Simulation summary

formula  space group  case  method  remark  result
La$_{4}$SnGe$_{3}$  Cm  (010) biaxial strain, ε$_{∥}$ = -3%, ε$_{⊥}$ = 0  HSE12s  -  density of states N(E) averaged over approximately E$_{F}$ ± 0.2 eV 0.699 states/eV per atom; energy difference ΔE with respect to the unstrained lattice 29.03 meV atom⁻¹; mean in-plane stress (negative in compression) -5.812 GPa
Ca$_{2}$PbI$_{6}$  R-3m  -  r2SCAN+rVV10  -  formation enthalpy -1.48 eV atom⁻¹
Sr$_{3}$Ni$_{6}$Sb$_{4}$As$_{2}$  Immm  -  DFT-r2SCAN  -  unscreened Drude ħω_p 3.82 eV; minimum unscreened plasma energy over polarizations 2.66 eV; energy of the lowest plasmon mode 2.47 eV; spectral width of the transmission window above the plasmon 0.00 eV; plasmonic quality factor −ε$_{1}$/ε$_{2}$ at 633 nm 0.29; solar absorptance at zero transmittance 47 %
C$_{14}$H$_{10}$BrN$_{3}$O$_{3}$  P1  -  r2SCAN+rVV10  -  principal EFG component V$_{zz}$ at the Br site 73.9 ×10²¹ V/m²; EFG asymmetry parameter η at the Br site 0.12; magnitude of e²qQ/h at the Br site 552 MHz; highest Br NQR frequency 277 MHz
Tl5GaCl8  F-43m  -  r2SCAN+rVV10  -  formation enthalpy -1.23 eV atom⁻¹
monolayer GeSe on TiN(110)  -  -  r2SCAN+rVV10  the sheet didn't stay whole  work of adhesion W$_{adh}$ for rigid separation 2.970 J m-2; WF of the contact 3.060 eV; change in E$_{vac}$ after adding the 2D layer 1.181 eV
Be$_{2}$SSe  I-42d  ε_[100] = +1.6%, uniaxial  DFT-r2SCAN  -  minimum optical phonon frequency ω$_{min}$ at the Γ point (imaginary modes negative) 165.6 1/cm; average lattice thermal conductivity at 300 K 53.26 W/mK; κ$_{L}$ (⊥ c, 300 K) 51.55 W/mK; κ$_{L}$ along the c axis at 300 K 56.67 W/mK; average κ$_{L}$ at 300 K (isotopically pure) 62.64 W/mK
Cs$_{2}$Zr(PO$_{4}$)$_{2}$  P-3m1  -  DFT-r2SCAN  -  cell volume per atom 18.8 Å3/atom
SiTe  R3m  -  r2SCAN+rVV10  -  crystallographic density D$_{x}$ 5.22 g/cm³; energy above the lowest-energy combination of other phases 316 meV atom⁻¹; cohesive energy per atom 3.43 eV atom⁻¹; N(E$_{F}$) 0.03 per eV per atom
V$_{5}$Ge$_{3}$  P6$_{3}$/mcm  (0001) biaxial strain, ε = -1.5%  CHGNet 0.3.0 (machine-learned potential)  -  energy difference ΔE with respect to the unstrained lattice 3.384 meV atom⁻¹; mean in-plane stress (negative in compression) -2.716 GPa
TiMnSi  Pnma  -  DFT-r2SCAN  -  magnitude of e²qQ/h at the Mn site 14.2 MHz; highest Mn NQR frequency 3.93 MHz; principal EFG component V$_{zz}$ at the Si site -0.89 ×10²¹ V/m²; EFG asymmetry parameter η at the Si site 0.78
Ga2Te5  I4/m  +3.38% shear strain between [001] and [100]  DFT-PBEsol  doubtful  electron band mass 0.15 m₀